[G₀W₀@PBEsol] InTiNb2O6 (space group P63/mcm), start: PBEsol: Fermi-level renormalisation factor Z from one-shot GW on PBEsol = 0.6, reduction in band dispersion at EF by G₀W₀ corrections to PBEsol = -4 %, occupied quasiparticle bandwidth from one-shot GW on PBEsol = 0.96 eV